DFT results

When CaZr3N4 (space group P63/mmc) is calculated with r2SCAN, the energy above hull is 19 meV/atom, the cohesive energy is 6.64 eV/atom, the states at Fermi level is 0.21 per eV per atom, the unenhanced Sommerfeld coefficient is 3.92 mJ/(mol K²) and the density is 6.08 g/cm³. When tetragonal Pd3ZrSr2As4 (space group P-4m2) is calculated with r2SCAN, the energy above hull is 70 meV/atom, the cohesive energy is 4.26 eV/atom, the states at Fermi level is 0.35 per eV per atom, the unenhanced Sommerfeld coefficient is 8.1 mJ/(mol K²) and the density is 6.99 g/cm³. When Pd2PtSe6 (space group C2/m) is calculated with r²SCAN+rVV10, the energy above hull is 30 meV/atom, the cohesive energy is 3.80 eV/atom, the states at Fermi level is 0.11 per eV per atom, the unenhanced Sommerfeld coefficient is 2.43 mJ/(mol K²), the density is 7.29 g/cm³ and the formation energy with spin-orbit coupling is -0.329 eV/atom. When rhombohedral Al3Cu2Pd2 (space group R-3m) is calculated with r2SCAN, the energy above hull is 60 meV/atom, the cohesive energy is 4.39 eV/atom, the states at Fermi level is 0.24 per eV per atom, the unenhanced Sommerfeld coefficient is 4.06 mJ/(mol K²) and the density is 7.36 g/cm³.